Computed values

P1 Se2 Te1 Y4 (P2/m) / DFT (PBEsol) / reflectance at 589 nm: 26.35 % / n(589 nm): 1.926 / optical extinction coefficient at a wavelength of 589 nm: 1.378 / n(193 nm): 1.831 / optical extinction coefficient at a wavelength of 193 nm: 2.123
Bi1 P3 Y4 (Pm-3m), at a pressure of 0.5 GPa / DFT (PBEsol) / reflectance at 589 nm: 37.60 % / n(589 nm): 3.138 / optical extinction coefficient at a wavelength of 589 nm: 1.730 / n(193 nm): 1.605 / optical extinction coefficient at a wavelength of 193 nm: 2.167
Co2 Nb3 Ni1 Si3 (P3m1), ε_[0001] = +2%, uniaxial / r2SCAN meta-GGA / reflectance at 589 nm: 49.72 % / n(589 nm): 4.863 / optical extinction coefficient at a wavelength of 589 nm: 2.078 / n(193 nm): 1.527 / optical extinction coefficient at a wavelength of 193 nm: 2.582
Cu1 In2 Pt9 (P4/mmm), V_Pt^0 center (site 4 of 4), 24-atom simulation cell / r2SCAN meta-GGA / reflectance at 589 nm: 66.55 % / n(589 nm): 2.839 / optical extinction coefficient at a wavelength of 589 nm: 4.383 / n(193 nm): 1.621 / optical extinction coefficient at a wavelength of 193 nm: 1.730
Au1 Ge1 Sb1 (F-43m), ε_[110] = +1%, uniaxial / r²SCAN-L / reflectance at 589 nm: 68.96 % / n(589 nm): 2.807 / optical extinction coefficient at a wavelength of 589 nm: 4.656 / n(193 nm): 0.752 / optical extinction coefficient at a wavelength of 193 nm: 2.229